{"compound": "wurtzite gallium(III) nitride", "system": "substitutional molybdenum impurity at the gallium site (MoGa)", "method": "HSE06", "remark": "further charges may be stable", "transition level above valence band (+3/+2) [eV]": 0.92, "transition level below conduction band (+3/+2) [eV]": 2.27, "transition level above valence band (+2/+1) [eV]": 1.31, "transition level below conduction band (+2/+1) [eV]": 1.89}
{"compound": "hexagonal GaN(0001)A/CaMg2N2(0001), fit 2", "method": "r²SCAN+rVV10", "work of separation [J/m²]": 2.21, "shortest distance across [Å]": 2.12, "interface dipole [eV]": 1.65}
{"compound": "K3CeSn2Se6", "space_group": "C2/m, monoclinic", "method": "r²SCAN+rVV10", "unscreened plasma energy of free electrons [eV]": 1.45, "least unscreened plasma energy over polarisations [eV]": 0.14, "lowest plasmon [eV]": 0.51, "width of clear window above plasmon [eV]": 0.00, "sunlight absorbed by an opaque piece [%]": 74, "daylight through a 10 nm film [%]": 68}
{"compound": "Ta6W", "space_group": "R-3, rhombohedral", "method": "r2SCAN", "interband ε2 (0.5 eV)": 79, "interband ε2 (0.75 eV)": 22, "interband ε2 (1 eV)": 11, "interband ε2 (1.25 eV)": 8.3, "interband ε2 (1.5 eV)": 7.7, "interband ε2 (2 eV)": 10}
{"compound": "CsTaP2O8", "space_group": "C2/m", "system": "Si substituting for P, 1 in 6", "method": "r²SCAN+rVV10", "net spin moment of the cell [μB]": 1, "largest spin moment on one atom [μB]": 0.707}
{"compound": "CaY2Al", "space_group": "P4/mmm", "method": "r2SCAN", "field gradient Vzz (Ca) [×10²¹ V/m²]": -1.53, "field gradient's asymmetry (Ca)": 0.00, "quadrupole coupling size (Ca) [MHz]": 1.50, "highest NQR line (Ca) [MHz]": 0.322, "field gradient Vzz (Y) [×10²¹ V/m²]": -2.35, "field gradient's asymmetry (Y)": 0.00}
{"compound": "CaY5Se6 (010)", "space_group": "C2/m, monoclinic", "system": "thickness t = 6.0 Å", "method": "BEEF-vdW", "remark": "doubtful: it includes the strain energy of another functional's geometry", "surface energy [J/m²]": 0.94}
{"compound": "EuCrO3", "system": "(001)-oriented film, ca. 8 Å thick", "method": "PBEsol", "remark": "not the ground state", "density of states within about 0.2 eV of the Fermi level [states/eV per atom]": 1.193, "spin polarisation near the Fermi level [%]": 100, "largest spin moment on one atom [μB]": 6.379}
{"compound": "Sr2AgZn4Al3", "space_group": "P-4m2", "method": "r2SCAN", "volume [Å³ per atom]": 21.0}
{"compound": "Ga4AlAs3N2", "space_group": "C2, monoclinic", "system": "at 8 gigapascals", "method": "HSE06", "calculated smallest direct gap [eV]": 1.687}
{"compound": "MgNi2O4", "space_group": "I4_1/amd, tetragonal", "method": "r²SCAN+U", "other spins edge below the valence band top [eV]": 1.07, "other spins edge above the conduction band bottom [eV]": 1.49}
{"compound": "HfPtCuSi2", "space_group": "I-4m2", "method": "MACE-MPA-0 (machine-learned potential)", "volume [Å³ per atom]": 15.0}
{"compound": "GeS2", "space_group": "I-42d", "system": "Ge 3d5/2 core level", "method": "HSE06", "binding energy from the valence band top [eV]": 29.13}
{"compound": "Ca3Cr2O7", "space_group": "Cmc2_1, orthorhombic", "method": "r²SCAN+U", "magnetic moment [μB per atom]": 0.00}
{"compound": "K4Cm2(CO3)3F4", "space_group": "C2", "method": "r2SCAN", "net moment [μB per formula unit]": 0.00}
{"compound": "Au8Ag3In2", "space_group": "Cmmm, orthorhombic", "system": "neutral hydrogen at an interstitial site (H_i), 26-site supercell", "method": "r2SCAN", "largest shift of a host atom [Å]": 0.124}
{"compound": "C6H5O3N", "space_group": "P2_1, monoclinic", "method": "r²SCAN+rVV10", "shear modulus [GPa]": 8, "Young's modulus [GPa]": 21}
{"compound": "Mg3Ni3PtO8", "space_group": "R-3m, rhombohedral", "method": "r²SCAN+U", "bulk modulus [GPa]": 161}
{"compound": "AlCrUO6", "space_group": "P-31c, trigonal", "method": "HSE06", "sizes of the largest moments within atomic spheres (Cr) [μB]": 2.41}
{"compound": "Sr9Pb3Ir8O36", "space_group": "R3, rhombohedral", "method": "r2SCAN", "remark": "with spin-orbit coupling", "energy above competing phases [meV/atom]": 69}
{"compound": "Sc3GaO6", "space_group": "R-3, rhombohedral", "system": "substitutional magnesium impurity at the scandium site (MgSc), growth conditions most conducive to defect formation", "method": "r²SCAN with HSE06 band edges", "remark": "further charges may be stable", "formation energy with Fermi level at valence band top (charge +1) [eV]": 1.47, "formation energy with Fermi level at valence band top (charge 0) [eV]": 2.16, "formation energy with Fermi level at valence band top (charge -1) [eV]": 3.23}
{"compound": "Nb2ZnC", "space_group": "P6_3/mmc, hexagonal", "method": "r2SCAN", "field gradient Vzz (Nb) [×10²¹ V/m²]": 3.81, "field gradient's asymmetry (Nb)": 0.00, "quadrupole coupling size (Nb) [MHz]": 29.5, "highest NQR line (Nb) [MHz]": 4.92, "field gradient Vzz (Zn) [×10²¹ V/m²]": -8.26, "field gradient's asymmetry (Zn)": 0.00}
{"compound": "Na8Cu5O10", "space_group": "Cm, monoclinic", "method": "r2SCAN", "mean phonon frequency (Na) [cm-1]": 200, "mean phonon frequency (Cu) [cm-1]": 243, "mean phonon frequency (O) [cm-1]": 396}
{"compound": "Tl3SbS3", "space_group": "R3m, rhombohedral", "system": "substitutional arsenic impurity at the sulfur site (AsS)", "method": "r²SCAN+rVV10 with HSE06 band edges", "remark": "further charges may be stable", "transition level above valence band (+2/+1) [eV]": 0.29, "transition level below conduction band (+2/+1) [eV]": 1.64, "transition level above valence band (+1/-1) [eV]": 0.78, "transition level below conduction band (+1/-1) [eV]": 1.15}
{"compound": "MgAu3Ga", "space_group": "Pmmn, orthorhombic", "method": "r2SCAN", "electrons per atom (filled shells, Au 5d)": 9.7, "band centre from the Fermi level (filled shells, Au 5d) [eV]": -4.98, "electrons per atom (filled shells, Ga 4s)": 1.5, "band centre from the Fermi level (filled shells, Ga 4s) [eV]": -6.47, "electrons per atom (filled shells, Ga 4p)": 2.5, "band centre from the Fermi level (filled shells, Ga 4p) [eV]": -3.62}
{"compound": "YCuBC", "space_group": "P4/nmm, tetragonal", "method": "r2SCAN", "resistivity times mean free path along worst axis [×10⁻¹⁶ Ω m²]": 32.1}
{"compound": "amorphous HfSiO4", "system": "Zr on Si's site, mean over sites", "method": "r2SCAN", "remark": "the same calculation in HSE06 failed its lab check; a learned potential made the glass", "transition level above valence band (+1/0) [eV]": 0.03, "transition level above valence band (0/-1) [eV]": 4.52}
{"compound": "NaPdUS3", "space_group": "Cmcm, orthorhombic", "method": "HSE06", "calculated least direct gap [eV]": 1.34}
{"compound": "FeZrF6", "space_group": "Immm, orthorhombic", "method": "r²SCAN+U", "nearest neighbours (Zr–F) [Å]": 2.01, "nearest neighbours (Fe–F) [Å]": 2.05}
{"compound": "Sc2Ta3Ir5", "space_group": "Pmma, orthorhombic", "method": "r2SCAN", "magnetic moment [μB per atom]": 0.00}
{"compound": "Bi2Sb3", "space_group": "Cm, monoclinic", "method": "r²SCAN+rVV10", "elastic constant (C46) [GPa]": -16.0}
{"compound": "Ag2HgGeS4", "space_group": "I-42m, tetragonal", "system": "hydrogen at an interstitial site (H_i), growth conditions most conducive to defect formation", "method": "r²SCAN with HSE06 band edges", "formation energy with Fermi level in mid gap [eV]": 0.82}